| Crystal | Symmetry | System | Theory | Result | experiment |
|---|---|---|---|---|---|
| TiV2N3 | No. 164 | - | r2SCAN | density 5.79 g cm⁻³; energy relative to competing phases 65 meV/atom; cohesive energy per atom 6.22 eV per atom; D(EF) 0.36 per eV per atom | - |
| Al2SiO5 | No. 155 | - | r2SCAN | shear modulus G 98 GPa; E-modulus 251 GPa | Al2SiO5 (sillimanite, Pnma): shear modulus = 91.5 GPa (single crystal, 298 K, isotropic aggregate value), Young's modulus = 235.9 GPa |
| PdGa2 (331) surface | No. 225 | - | r2SCAN | vacuum work function 4.51 eV | - |
| BaPt4B | No. 191 | - | r2SCAN | ηQ(B) 0.00 | - |
| Na2HgBr4 | No. 65 | - | BEEF-vdW | me* 0.43 mₑ | - |
| double perovskite Sr2InNbO6 | No. 14 | n-type carriers | r2SCAN with spin–orbit coupling | maximum PF/τ at 300 K 10 ×10¹⁰ W/(m K² s); maximum PF/τ at 600 K 17 ×10¹⁰ W/(m K² s); maximum PF/τ at 900 K 18 ×10¹⁰ W/(m K² s) | - |
| C10H18O10Sr | No. 2 | - | r2SCAN+rVV10 | H 1s electron count per atom (filled states) 0.6; hydrogen 1s band centre (filled states only, valence band top at zero) -5.03 eV; C 2p electron count per atom (filled states) 2.5; carbon 2p band centre (filled states only, valence band top at zero) -4.57 eV; O 2p electron count per atom (filled states) 4.8; oxygen 2p band centre (filled states only, valence band top at zero) -3.28 eV | - |
| RbInI2 | R-3m | - | HSE06 | calculated E_gap 3.22 eV | - |
| MgSb4O8 | No. 2 | - | r2SCAN | calculated E_gap 2.04 eV | - |
| LaYS3 | No. 62 | - | r2SCAN | C44 42.5 GPa; C55 40.6 GPa; C66 51.1 GPa | - |
| SrLaMg2Ru | No. 123 | - | r2SCAN | mean net atomic charge of Sr from Bader analysis 1.14 e; mean net atomic charge of La from Bader analysis 0.83 e; mean net atomic charge of Mg from Bader analysis 0.83 e; mean net atomic charge of Ru from Bader analysis -3.64 e | - |
| AcAg2BSe4 | No. 23 | - | r2SCAN | conduction-band density-of-states effective mass 0.52 mₑ; Nc at 300 K 9.4e+18 per cm³; energy offset of the second conduction band from the first 0.98 eV; hole effective mass mh* 0.38 mₑ; effective hole mass for density of states calculations 0.39 mₑ; valence band effective density of states Nv at 300 K 6.1e+18 per cm³ | - |
| Mn2Ge3O8 | C2/m | - | r2SCAN+U | magnetic moment per atom 0.00 μ_B/atom | - |
| AgAlP2S6 | No. 163 | - | r2SCAN+rVV10 | magnetic moment per atom 0.00 μ_B/atom | - |
| magnetoplumbite-type SrGa12O19 | - | neutral vacant strontium site (VSr), Sr-rich chemical potentials | r2SCAN | formation energy without structural relaxation 11.59 eV | - |
| YAsSe | No. 62 | - | r2SCAN | C44 84.1 GPa; C55 40.9 GPa; C66 41.2 GPa | - |